Calculated properties

NbOF (P63mc)
functional: r2SCAN+rVV10 with independent particles and HSE06's gap
polarization anisotropy of the absorption onset: 1.31 eV
IPA optical dielectric constant: 8.35
theoretical maximum solar cell efficiency for a film 500 nm thick: 24.9 %
absorption coefficient at 589 nm: 24.73 per μm